{"compound": "AlNi4Si3Y2", "space_group": "P-4m2, #115", "method": "r²SCAN", "remark": "metallic, and in good metals electrons carry most of the heat", "bulk over shear modulus": 2.03, "longitudinal sound speed [km/s]": 6.40, "transverse sound speed [km/s]": 3.49, "mean sound speed [km/s]": 3.89, "Debye temperature [K]": 470, "minimum lattice thermal conductivity [W/(m K)]": 1.2}
{"compound": "Ni4Pt5", "space_group": "I4/mmm, #139", "method": "r²SCAN", "remark": "metallic, and in good metals electrons carry most of the heat", "bulk over shear modulus": 2.53, "longitudinal sound speed [km/s]": 4.61, "transverse sound speed [km/s]": 2.35, "mean sound speed [km/s]": 2.63, "Debye temperature [K]": 329, "minimum lattice thermal conductivity [W/(m K)]": 0.91}
{"compound": "LaAgGa", "space_group": "P-6m2", "method": "r²SCAN", "remark": "metallic, and in good metals electrons carry most of the heat", "bulk over shear modulus": 2.47, "longitudinal sound speed [km/s]": 3.69, "transverse sound speed [km/s]": 1.89, "mean sound speed [km/s]": 2.12, "Debye temperature [K]": 219, "minimum lattice thermal conductivity [W/(m K)]": 0.50}
{"compound": "AsCd", "space_group": "Pbca, #61", "method": "r²SCAN", "bulk over shear modulus": 2.22, "longitudinal sound speed [km/s]": 3.80, "transverse sound speed [km/s]": 2.02, "mean sound speed [km/s]": 2.25, "Debye temperature [K]": 233, "minimum lattice thermal conductivity [W/(m K)]": 0.52}
{"compound": "Al3Au4La2Mg", "space_group": "P-4m2, #115", "method": "r²SCAN", "remark": "metallic, and in good metals electrons carry most of the heat", "bulk over shear modulus": 3.01, "longitudinal sound speed [km/s]": 3.83, "transverse sound speed [km/s]": 1.84, "mean sound speed [km/s]": 2.07, "Debye temperature [K]": 222, "minimum lattice thermal conductivity [W/(m K)]": 0.54}
{"compound": "P3S2SnY6", "space_group": "C2/m, #12", "method": "r²SCAN", "remark": "metallic, and in good metals electrons carry most of the heat", "bulk over shear modulus": 1.56, "longitudinal sound speed [km/s]": 5.67, "transverse sound speed [km/s]": 3.33, "mean sound speed [km/s]": 3.69, "Debye temperature [K]": 384, "minimum lattice thermal conductivity [W/(m K)]": 0.84}
{"compound": "AsRh2SnSr", "space_group": "P4/nmm, #129", "method": "r²SCAN", "remark": "metallic, and in good metals electrons carry most of the heat", "bulk over shear modulus": 2.93, "longitudinal sound speed [km/s]": 4.50, "transverse sound speed [km/s]": 2.18, "mean sound speed [km/s]": 2.45, "Debye temperature [K]": 268, "minimum lattice thermal conductivity [W/(m K)]": 0.67}
{"compound": "AuInLaZn2", "space_group": "I-4m2, #119", "method": "r²SCAN", "remark": "metallic, and in good metals electrons carry most of the heat", "bulk over shear modulus": 2.97, "longitudinal sound speed [km/s]": 3.63, "transverse sound speed [km/s]": 1.75, "mean sound speed [km/s]": 1.97, "Debye temperature [K]": 211, "minimum lattice thermal conductivity [W/(m K)]": 0.52}
{"compound": "Al2MgPd3", "space_group": "P4/mmm, #123", "method": "r²SCAN", "remark": "metallic, and in good metals electrons carry most of the heat", "bulk over shear modulus": 2.48, "longitudinal sound speed [km/s]": 5.25, "transverse sound speed [km/s]": 2.69, "mean sound speed [km/s]": 3.01, "Debye temperature [K]": 365, "minimum lattice thermal conductivity [W/(m K)]": 0.98}
{"compound": "Sr2CaTe3", "space_group": "P-3m1", "method": "r²SCAN+rVV10", "bulk over shear modulus": 1.57, "longitudinal sound speed [km/s]": 3.88, "transverse sound speed [km/s]": 2.28, "mean sound speed [km/s]": 2.53, "Debye temperature [K]": 229, "minimum lattice thermal conductivity [W/(m K)]": 0.44}
{"compound": "CuCdCl4·4H2O", "space_group": "P-1, #2", "method": "r²SCAN+rVV10", "bulk over shear modulus": 2.38, "longitudinal sound speed [km/s]": 3.89, "transverse sound speed [km/s]": 2.02, "mean sound speed [km/s]": 2.26, "Debye temperature [K]": 292, "minimum lattice thermal conductivity [W/(m K)]": 0.83}
{"compound": "NiInGaO4", "space_group": "Imma", "method": "r²SCAN+U", "bulk over shear modulus": 2.44, "longitudinal sound speed [km/s]": 6.71, "transverse sound speed [km/s]": 3.45, "mean sound speed [km/s]": 3.87, "Debye temperature [K]": 515, "minimum lattice thermal conductivity [W/(m K)]": 1.5}
{"compound": "As3La2Rh4Ti", "space_group": "P-4m2, #115", "method": "r²SCAN", "remark": "metallic, and in good metals electrons carry most of the heat", "bulk over shear modulus": 2.87, "longitudinal sound speed [km/s]": 4.93, "transverse sound speed [km/s]": 2.41, "mean sound speed [km/s]": 2.70, "Debye temperature [K]": 304, "minimum lattice thermal conductivity [W/(m K)]": 0.77}
{"compound": "I3La3Pb", "space_group": "I4132, #214", "method": "r²SCAN+rVV10", "remark": "metallic, and in good metals electrons carry most of the heat", "bulk over shear modulus": 1.96, "longitudinal sound speed [km/s]": 2.92, "transverse sound speed [km/s]": 1.61, "mean sound speed [km/s]": 1.79, "Debye temperature [K]": 158, "minimum lattice thermal conductivity [W/(m K)]": 0.30}
{"compound": "CsHO", "space_group": "Pnma, #62", "method": "r²SCAN", "bulk over shear modulus": 1.97, "longitudinal sound speed [km/s]": 2.85, "transverse sound speed [km/s]": 1.57, "mean sound speed [km/s]": 1.75, "Debye temperature [K]": 197, "minimum lattice thermal conductivity [W/(m K)]": 0.48}
{"compound": "L21 MnPbRh2", "method": "r²SCAN", "remark": "metallic, and in good metals electrons carry most of the heat", "bulk over shear modulus": 3.26, "longitudinal sound speed [km/s]": 4.42, "transverse sound speed [km/s]": 2.06, "mean sound speed [km/s]": 2.32, "Debye temperature [K]": 274, "minimum lattice thermal conductivity [W/(m K)]": 0.75}
{"compound": "VW2", "space_group": "Fmmm, #69", "method": "r²SCAN", "remark": "metallic, and in good metals electrons carry most of the heat", "bulk over shear modulus": 2.53, "longitudinal sound speed [km/s]": 5.23, "transverse sound speed [km/s]": 2.66, "mean sound speed [km/s]": 2.98, "Debye temperature [K]": 360, "minimum lattice thermal conductivity [W/(m K)]": 0.96}
{"compound": "delta′-LiAl3", "space_group": "Pm-3m", "method": "r²SCAN", "remark": "metallic, and in good metals electrons carry most of the heat", "bulk over shear modulus": 1.40, "longitudinal sound speed [km/s]": 7.74, "transverse sound speed [km/s]": 4.69, "mean sound speed [km/s]": 5.18, "Debye temperature [K]": 612, "minimum lattice thermal conductivity [W/(m K)]": 1.5}
{"compound": "Au4La3Pd2", "space_group": "C2/m, #12", "method": "r²SCAN", "remark": "metallic, and in good metals electrons carry most of the heat", "bulk over shear modulus": 5.74, "longitudinal sound speed [km/s]": 2.93, "transverse sound speed [km/s]": 1.10, "mean sound speed [km/s]": 1.25, "Debye temperature [K]": 129, "minimum lattice thermal conductivity [W/(m K)]": 0.34}
{"compound": "O23Pb8Ti8", "space_group": "Pm, #6", "method": "r²SCAN+U", "bulk over shear modulus": 1.71, "longitudinal sound speed [km/s]": 3.83, "transverse sound speed [km/s]": 2.19, "mean sound speed [km/s]": 2.44, "Debye temperature [K]": 306, "minimum lattice thermal conductivity [W/(m K)]": 0.81}
{"compound": "CuHf4In", "space_group": "P4/mmm, #123", "method": "r²SCAN", "remark": "metallic, and in good metals electrons carry most of the heat", "bulk over shear modulus": 1.85, "longitudinal sound speed [km/s]": 3.99, "transverse sound speed [km/s]": 2.24, "mean sound speed [km/s]": 2.49, "Debye temperature [K]": 272, "minimum lattice thermal conductivity [W/(m K)]": 0.63}
{"compound": "Ge2Pd7Zr", "space_group": "I4/mmm, #139", "method": "r²SCAN", "remark": "metallic, and in good metals electrons carry most of the heat", "bulk over shear modulus": 2.78, "longitudinal sound speed [km/s]": 4.95, "transverse sound speed [km/s]": 2.44, "mean sound speed [km/s]": 2.74, "Debye temperature [K]": 322, "minimum lattice thermal conductivity [W/(m K)]": 0.85}
{"compound": "BaCMn", "space_group": "P4/nmm, #129", "method": "r²SCAN+rVV10", "remark": "metallic, and in good metals electrons carry most of the heat", "bulk over shear modulus": 2.78, "longitudinal sound speed [km/s]": 3.92, "transverse sound speed [km/s]": 1.93, "mean sound speed [km/s]": 2.17, "Debye temperature [K]": 236, "minimum lattice thermal conductivity [W/(m K)]": 0.58}
{"compound": "C10H10N2O8S2Zn", "space_group": "P-1, #2", "method": "r²SCAN+rVV10", "bulk over shear modulus": 2.21, "longitudinal sound speed [km/s]": 4.14, "transverse sound speed [km/s]": 2.20, "mean sound speed [km/s]": 2.45, "Debye temperature [K]": 339, "minimum lattice thermal conductivity [W/(m K)]": 1.0}